{"compound": "LiYTl2", "space_group": "No. 225", "method": "r²SCAN", "line resistivity at 8 nm linewidth and 300 K (square cross-section, r2SCAN) [μΩ·cm]": 33.9}
{"compound": "TiMoTc2", "space_group": "No. 225", "method": "r²SCAN", "line resistivity at 8 nm linewidth and 300 K (square cross-section, r2SCAN) [μΩ·cm]": 32.8}
{"compound": "LiIrPtAl", "space_group": "No. 216", "method": "r²SCAN", "line resistivity at 8 nm linewidth and 300 K (square cross-section, r2SCAN) [μΩ·cm]": 11.8}
{"compound": "NaPdH2", "space_group": "No. 123", "method": "r²SCAN", "line resistivity at 8 nm linewidth and 300 K (square cross-section, r2SCAN) [μΩ·cm]": 7.8}
{"compound": "SrPd3Be2", "space_group": "No. 191", "method": "r²SCAN", "line resistivity at 8 nm linewidth and 300 K (square cross-section, r2SCAN) [μΩ·cm]": 8.5}
{"compound": "RbAlSi", "space_group": "P4/nmm", "method": "r²SCAN", "line resistivity at 8 nm linewidth and 300 K (square cross-section, r2SCAN) [μΩ·cm]": 79.6}
{"compound": "HfCu", "space_group": "P4/nmm", "method": "r²SCAN", "line resistivity at 8 nm linewidth and 300 K (square cross-section, r2SCAN) [μΩ·cm]": 25.4}
{"compound": "ThIrC", "space_group": "No. 131", "method": "r²SCAN", "line resistivity at 8 nm linewidth and 300 K (square cross-section, r2SCAN) [μΩ·cm]": 20.4}
{"compound": "LiMgPtSn", "space_group": "No. 216", "method": "r²SCAN", "line resistivity at 8 nm linewidth and 300 K (square cross-section, r2SCAN) [μΩ·cm]": 22.0}
{"compound": "hexagonal ZrP", "space_group": "P63/mmc", "method": "r²SCAN", "line resistivity at 8 nm linewidth and 300 K (square cross-section, r2SCAN) [μΩ·cm]": 46.8}
{"compound": "BaCuGe", "space_group": "P63/mmc", "method": "r²SCAN", "line resistivity at 8 nm linewidth and 300 K (square cross-section, r2SCAN) [μΩ·cm]": 32.0}
{"compound": "AuPbBi", "space_group": "No. 129", "method": "r²SCAN", "line resistivity at 8 nm linewidth and 300 K (square cross-section, r2SCAN) [μΩ·cm]": 39.5}